First-principles data

B2Mn3O6 (Pnnm) was studied in HSE06, where its unit cell volume equals 229.7 Å³ and its number of formula units Z equals 2.

AlAs2In2P (Cm) was studied in PBE, where its unit cell volume (Z = 2) equals 316.0 Å³ and its volume per atom equals 26.33 Å³.

Within PBEsol, Nb2ZrMoO8 (Pmm2) is found to have a unit-cell volume of 123.0 Å³ and a number of atoms in the cell of 12.

HfNi4Ti (F-43m) was studied in MS1, where its conventional cell volume equals 304.1 Å³ and its number of atoms in the cell equals 24.

YMnPO (P4/nmm) was studied in r2SCAN+rVV10, where its unit-cell volume (Z = 2) equals 127.6 Å³.

CaIr2O4 (P2/m) was studied in r2SCAN+rVV10, where its unit-cell volume equals 86.38 Å³ and its number of atoms in the cell equals 7.

Within r2SCAN+rVV10, AuGaSe2 (Cc) is found to have a cell volume V of 380.6 Å³ and a number of formula units Z of 4.

Within PBEsol, Sc6Al2O (Fm-3m) is found to have a conventional cell volume (36 atoms) of 669.3 Å³.